Formula & Symmetry & Method & Result \\
\hline
monoclinic Na$_{2}$HgNiF$_{6}$ & P2$_{1}$/c, #14 & r2SCAN+U & electric field gradient V$_{zz}$ at Na -0.95 ×10²¹ V/m²; η$_{Q}$(Na) 0.66; magnitude of C$_{Q}$(Na) 2.39 MHz; position of the highest-frequency peak in the sodium NQR spectrum 1.28 MHz; electric field gradient V$_{zz}$ at Ni 0.59 ×10²¹ V/m²; η$_{Q}$(Ni) 0.38 \\
hexagonal KTaSi$_{3}$O$_{9}$ & P$\bar{6}$c2, #188 & r2SCAN & electric field gradient V$_{zz}$ at K 1.90 ×10²¹ V/m²; η$_{Q}$(K) 0.00; magnitude of C$_{Q}$(K) 2.77 MHz; position of the highest-frequency peak in the potassium NQR spectrum 1.39 MHz; electric field gradient V$_{zz}$ at Ta -5.25 ×10²¹ V/m²; η$_{Q}$(Ta) 0.00 \\
tetragonal ZrCoGa$_{5}$ & P4/mmm, #123 & r2SCAN & electric field gradient V$_{zz}$ at Zr -2.55 ×10²¹ V/m²; η$_{Q}$(Zr) 0.00; magnitude of C$_{Q}$(Zr) 10.9 MHz; position of the highest-frequency peak in the zirconium NQR spectrum 3.26 MHz; electric field gradient V$_{zz}$ at Co 0.40 ×10²¹ V/m²; η$_{Q}$(Co) 0.00 \\
orthorhombic RbAgS$_{4}$ & P2$_{1}$2$_{1}$2$_{1}$, #19 & r2SCAN+rVV10 & electric field gradient V$_{zz}$ at Rb -2.88 ×10²¹ V/m²; η$_{Q}$(Rb) 0.64; magnitude of C$_{Q}$(Rb) 9.29 MHz; position of the highest-frequency peak in the rubidium NQR spectrum 4.95 MHz; electric field gradient V$_{zz}$ at Ag -6.43 ×10²¹ V/m²; η$_{Q}$(Ag) 0.65 \\
tetragonal La$_{2}$MgSnC & P4/mmm, #123 & r2SCAN & electric field gradient V$_{zz}$ at La -28.9 ×10²¹ V/m²; η$_{Q}$(La) 0.05; magnitude of C$_{Q}$(La) 144 MHz; position of the highest-frequency peak in the lanthanum NQR spectrum 30.8 MHz; electric field gradient V$_{zz}$ at Mg -4.54 ×10²¹ V/m²; η$_{Q}$(Mg) 0.00 \\
orthorhombic VCu$_{5}$Au$_{6}$ & Immm, #71 & r2SCAN & electric field gradient V$_{zz}$ at V 0.93 ×10²¹ V/m²; magnitude of C$_{Q}$(V) 1.17 MHz; position of the highest-frequency peak in the vanadium NQR spectrum 0.243 MHz \\
triclinic AgGaIBr$_{3}$ & P1, #1 & r2SCAN+rVV10 & electric field gradient V$_{zz}$ at I 53.1 ×10²¹ V/m²; η$_{Q}$(I) 0.68; magnitude of C$_{Q}$(I) 883 MHz; position of the highest-frequency peak in the iodine NQR spectrum 246 MHz \\
Sr2Ir3AuSb4 & P-4m2 & r2SCAN & electric field gradient V$_{zz}$ at Sr -1.17 ×10²¹ V/m²; η$_{Q}$(Sr) 0.16; magnitude of C$_{Q}$(Sr) 8.65 MHz; position of the highest-frequency peak in the strontium NQR spectrum 1.44 MHz \\
FeSiB & C2/m & r2SCAN & electric field gradient V$_{zz}$ at Fe -5.78 ×10²¹ V/m²; η$_{Q}$(Fe) 0.22; electric field gradient V$_{zz}$ at Si 1.88 ×10²¹ V/m²; η$_{Q}$(Si) 0.84; electric field gradient V$_{zz}$ at B -0.69 ×10²¹ V/m²; η$_{Q}$(B) 0.18 \\
triclinic Li$_{2}$AgPuBr$_{8}$ & P$\bar{1}$, #2 & r2SCAN+U & electric field gradient V$_{zz}$ at Li 0.065 ×10²¹ V/m²; η$_{Q}$(Li) 0.09; magnitude of C$_{Q}$(Li) 0.063 MHz; position of the highest-frequency peak in the lithium NQR spectrum 0.032 MHz; electric field gradient V$_{zz}$ at Ag -1.96 ×10²¹ V/m²; η$_{Q}$(Ag) 0.84 \\
orthorhombic MoFeP & Pnma, #62 & r2SCAN & electric field gradient V$_{zz}$ at P 0.45 ×10²¹ V/m²; η$_{Q}$(P) 1 \\
triclinic TlRu(HF$_{2}$)F$_{4}$ & P1, #1 & r2SCAN & electric field gradient V$_{zz}$ at H 0.90 ×10²¹ V/m²; η$_{Q}$(H) 0.26; magnitude of C$_{Q}$(H) 0.062 MHz; position of the highest-frequency peak in the hydrogen NQR spectrum 0.051 MHz \\
Sc4FeCu & P4/mmm & r2SCAN & electric field gradient V$_{zz}$ at Fe 1.60 ×10²¹ V/m²; η$_{Q}$(Fe) 0.00; electric field gradient V$_{zz}$ at Cu -0.15 ×10²¹ V/m²; η$_{Q}$(Cu) 0.00; magnitude of C$_{Q}$(Cu) 0.812 MHz; position of the highest-frequency peak in the copper NQR spectrum 0.406 MHz \\
rhombohedral KOsCl$_{6}$ & R$\bar{3}$, #148 & r2SCAN+rVV10 & electric field gradient V$_{zz}$ at K -0.74 ×10²¹ V/m²; η$_{Q}$(K) 0.00; magnitude of C$_{Q}$(K) 1.08 MHz; position of the highest-frequency peak in the potassium NQR spectrum 0.541 MHz; electric field gradient V$_{zz}$ at Cl 18.6 ×10²¹ V/m²; η$_{Q}$(Cl) 0.07 \\
tetragonal CaAu$_{2}$GaAl & I$\bar{4}$m2, #119 & r2SCAN & electric field gradient V$_{zz}$ at Ca 2.16 ×10²¹ V/m²; η$_{Q}$(Ca) 0.00; magnitude of C$_{Q}$(Ca) 2.13 MHz; position of the highest-frequency peak in the calcium NQR spectrum 0.456 MHz; electric field gradient V$_{zz}$ at Ga -1.22 ×10²¹ V/m²; η$_{Q}$(Ga) 0.00 \\
hexagonal Zr$_{6}$NiPb$_{2}$ & P$\bar{6}$2m, #189 & r2SCAN & electric field gradient V$_{zz}$ at Ni 8.05 ×10²¹ V/m²; η$_{Q}$(Ni) 0.00; magnitude of C$_{Q}$(Ni) 31.5 MHz; position of the highest-frequency peak in the nickel NQR spectrum 15.8 MHz; electric field gradient V$_{zz}$ at Pb 28.6 ×10²¹ V/m²; η$_{Q}$(Pb) 0.00 \\
triclinic C$_{9}$H$_{9}$FN$_{2}$O & P$\bar{1}$, #2 & r2SCAN+rVV10 & electric field gradient V$_{zz}$ at O -14.2 ×10²¹ V/m²; η$_{Q}$(O) 0.24; magnitude of C$_{Q}$(O) 8.80 MHz; position of the highest-frequency peak in the oxygen NQR spectrum 2.61 MHz; electric field gradient V$_{zz}$ at F 27.1 ×10²¹ V/m²; η$_{Q}$(F) 0.15 \\
MoFeAs & Pnma & r2SCAN & electric field gradient V$_{zz}$ at As -1.68 ×10²¹ V/m²; η$_{Q}$(As) 0.40; magnitude of C$_{Q}$(As) 12.6 MHz; position of the highest-frequency peak in the arsenic NQR spectrum 6.48 MHz \\
Cs3(BH4)(B12H12) & P23 & r2SCAN & electric field gradient V$_{zz}$ at Cs -4.57 ×10²¹ V/m²; η$_{Q}$(Cs) 0.37; magnitude of C$_{Q}$(Cs) 0.379 MHz; position of the highest-frequency peak in the cesium NQR spectrum 0.080 MHz \\
NpSi3 & Pm-3m & r2SCAN & electric field gradient V$_{zz}$ at Si 5.44 ×10²¹ V/m²; η$_{Q}$(Si) 0.00 \\
orthorhombic SrLaCoO$_{4}$ & Cmcm, #63 & r2SCAN+U & electric field gradient V$_{zz}$ at Sr -2.35 ×10²¹ V/m²; η$_{Q}$(Sr) 0.28; magnitude of C$_{Q}$(Sr) 17.3 MHz; position of the highest-frequency peak in the strontium NQR spectrum 2.87 MHz; electric field gradient V$_{zz}$ at La -7.93 ×10²¹ V/m²; η$_{Q}$(La) 0.26 \\
tetragonal RuRh$_{4}$Pt$_{4}$ & I4/mmm, #139 & r2SCAN & electric field gradient V$_{zz}$ at Ru 0.85 ×10²¹ V/m²; η$_{Q}$(Ru) 0.00; magnitude of C$_{Q}$(Ru) 9.43 MHz; position of the highest-frequency peak in the ruthenium NQR spectrum 2.83 MHz; electric field gradient V$_{zz}$ at Rh -0.52 ×10²¹ V/m² \\
tetragonal MgFeAlO$_{4}$ & P4$_{1}$22, #91 & r2SCAN+U & electric field gradient V$_{zz}$ at Mg 0.108 ×10²¹ V/m²; η$_{Q}$(Mg) 0.57; magnitude of C$_{Q}$(Mg) 0.522 MHz; position of the highest-frequency peak in the magnesium NQR spectrum 0.148 MHz; electric field gradient V$_{zz}$ at Fe -3.23 ×10²¹ V/m²; η$_{Q}$(Fe) 0.18 \\
tetragonal Zr$_{2}$NbCu & P4/mmm, #123 & r2SCAN & electric field gradient V$_{zz}$ at Zr 6.51 ×10²¹ V/m²; η$_{Q}$(Zr) 0.00; magnitude of C$_{Q}$(Zr) 27.7 MHz; position of the highest-frequency peak in the zirconium NQR spectrum 8.31 MHz; electric field gradient V$_{zz}$ at Nb 7.44 ×10²¹ V/m²; η$_{Q}$(Nb) 0.00 \\
monoclinic CaAg$_{2}$Sn$_{2}$ & C2/m, #12 & r2SCAN & electric field gradient V$_{zz}$ at Sn 4.05 ×10²¹ V/m²; η$_{Q}$(Sn) 0.04 \\
monoclinic AcAg$_{2}$O$_{4}$ & C2/c, #15 & r2SCAN & electric field gradient V$_{zz}$ at Ac 3.71 ×10²¹ V/m²; η$_{Q}$(Ac) 0.75 \\
Cr2SnTeO8 & Cmmm & r2SCAN+U & electric field gradient V$_{zz}$ at Cr -1.90 ×10²¹ V/m²; η$_{Q}$(Cr) 0.26; magnitude of C$_{Q}$(Cr) 6.91 MHz; position of the highest-frequency peak in the chromium NQR spectrum 3.49 MHz; electric field gradient V$_{zz}$ at Sn 14.8 ×10²¹ V/m²; η$_{Q}$(Sn) 0.98 \\
orthorhombic La$_{2}$Pt$_{8}$Ge & Amm2, #38 & r2SCAN & electric field gradient V$_{zz}$ at La 5.48 ×10²¹ V/m²; η$_{Q}$(La) 0.57; magnitude of C$_{Q}$(La) 27.3 MHz; position of the highest-frequency peak in the lanthanum NQR spectrum 5.65 MHz; electric field gradient V$_{zz}$ at Ge 6.65 ×10²¹ V/m²; η$_{Q}$(Ge) 0.95 \\
monoclinic Sr$_{3}$La$_{2}$YTe$_{6}$ & C2/m, #12 & r2SCAN+rVV10 & electric field gradient V$_{zz}$ at La -0.33 ×10²¹ V/m²; η$_{Q}$(La) 0.77; magnitude of C$_{Q}$(La) 1.64 MHz; position of the highest-frequency peak in the lanthanum NQR spectrum 0.329 MHz; electric field gradient V$_{zz}$ at Y -0.88 ×10²¹ V/m²; η$_{Q}$(Y) 0.03 \\
orthorhombic lanthanum monoxide & Fddd, #70 & r2SCAN+rVV10 & electric field gradient V$_{zz}$ at La 26.8 ×10²¹ V/m²; η$_{Q}$(La) 0.86; magnitude of C$_{Q}$(La) 133 MHz; position of the highest-frequency peak in the lanthanum NQR spectrum 26.3 MHz; electric field gradient V$_{zz}$ at O -0.92 ×10²¹ V/m²; η$_{Q}$(O) 0.41 \\
La5CoSi2 & Pbam & r2SCAN & electric field gradient V$_{zz}$ at Co 13.6 ×10²¹ V/m²; η$_{Q}$(Co) 0.10; magnitude of C$_{Q}$(Co) 138 MHz; position of the highest-frequency peak in the cobalt NQR spectrum 29.6 MHz; electric field gradient V$_{zz}$ at Si 1.21 ×10²¹ V/m²; η$_{Q}$(Si) 0.70 \\
monoclinic RhPt & C2/m, #12 & r2SCAN & electric field gradient V$_{zz}$ at Rh -1.72 ×10²¹ V/m²; η$_{Q}$(Rh) 0.60 \\